Computed values

Cu3Au-type HfIr$_{3}$ by PET-OMAD-S (machine-learned potential) → minimum optical phonon frequency ω$_{min}$ at the Γ point (imaginary modes negative) 131.0 1/cm
GeSi2N4 (space group P21/m) by PET-MAD-S 1.6 (machine-learned potential) → V/N 11.0 Å3/atom